{"compound": "cubic Li4ScAl3", "space_group": "Im-3m, no. 229", "method": "r2SCAN", "total spin moment [μB per formula unit]": 0.00}
{"compound": "hexagonal Nb3V2Ge3", "space_group": "P6_3/mcm, no. 193", "method": "r2SCAN", "remark": "the magnetic order is undecided", "magnetic moment [μB/formula unit]": 0.4}
{"compound": "orthorhombic Zr4Zn3Ga11", "space_group": "Pmmm, no. 47", "method": "PBE", "net moment per formula unit [μB]": 0.00}
{"compound": "cubic Sr2MgTaO6", "space_group": "Fm-3m, no. 225", "method": "r2SCAN", "magnetic moment [μB/formula unit]": 1.0}
{"compound": "trigonal MnScTi4Se12", "space_group": "P-31m, no. 162", "method": "r²SCAN+rVV10", "remark": "the magnetic order is undecided", "net moment per formula unit [μB]": 0.00}
{"compound": "tetragonal NaAgIn2Te4", "space_group": "I-4, no. 82", "method": "r²SCAN+rVV10", "net moment [μB/formula unit]": 0.00}
{"compound": "cubic Sc4GeP3", "space_group": "Pm-3m, no. 221", "method": "r2SCAN", "net moment per formula unit [μB]": 0.00}
{"compound": "trigonal NaBe2NF2", "space_group": "P-3m1, no. 164", "method": "r²SCAN+rVV10", "magnetic moment per formula unit [μB]": 0.00}
{"compound": "orthorhombic RbInTe", "space_group": "Cmcm, no. 63", "method": "r²SCAN+rVV10", "total spin moment per formula unit [μB]": 0.00}
{"compound": "tetragonal ScMnFe2C", "space_group": "P4/mmm, no. 123", "method": "r2SCAN", "total magnetization [μB per formula unit]": 7.30}
{"compound": "VF2", "space_group": "Pa-3", "method": "PBE", "magnetic moment per formula unit [μB]": 0.00}
{"compound": "tetragonal InBi", "space_group": "P4/nmm, no. 129", "method": "r2SCAN", "net moment per formula unit [μB]": 0.00}
{"compound": "trigonal Ba3SrSn2O6", "space_group": "P-3m1, no. 164", "method": "r2SCAN", "net magnetic moment [μB per formula unit]": 0.00}
{"compound": "orthorhombic Li6NiZn2Si3", "space_group": "Imm2, no. 44", "method": "r2SCAN", "total magnetic moment [μB per formula unit]": 0.00}
{"compound": "monoclinic MgV2I6", "space_group": "C2/m, no. 12", "method": "rVV10", "remark": "other calculations of this phase find no net moment", "magnetic moment [μB/formula unit]": 6.00}
{"compound": "orthorhombic HgBeO2", "space_group": "Cccm, no. 66", "method": "r²SCAN+rVV10", "net magnetic moment [μB/formula unit]": 0.00}
{"compound": "FeTe", "space_group": "P63/mmc", "method": "MS-PBEl", "remark": "other calculations of this phase find no net moment", "net moment [μB/formula unit]": 1.61}
{"compound": "tetragonal Cs5K4Au", "space_group": "I4/m, no. 87", "method": "r2SCAN", "remark": "the magnetic order is undecided", "net moment per formula unit [μB]": 1.04}
{"compound": "rhombohedral LiSc2HfO2N2", "space_group": "R-3m, no. 166", "method": "r²SCAN+rVV10", "total magnetic moment [μB/formula unit]": 0.00}
{"compound": "orthorhombic BeCO3", "space_group": "C222_1, no. 20", "method": "r²SCAN0", "total spin moment [μB per formula unit]": 0.00}
{"compound": "tetragonal Mg4CuTl5", "space_group": "P4/m, no. 83", "method": "PBEsol", "total spin moment [μB/formula unit]": 0.00}
{"compound": "DyMg8", "space_group": "P-3m1", "method": "PBE", "remark": "4f moments left out", "net moment per formula unit [μB]": 0.00}
{"compound": "trigonal MnSeTe", "space_group": "P3m1, no. 156", "method": "LDA (VWN)", "total magnetic moment per formula unit [μB]": 2.98}
{"compound": "monoclinic Cu2Cr3TaS8", "space_group": "Pm, no. 6", "method": "r2SCAN", "total magnetic moment per formula unit [μB]": 0.00}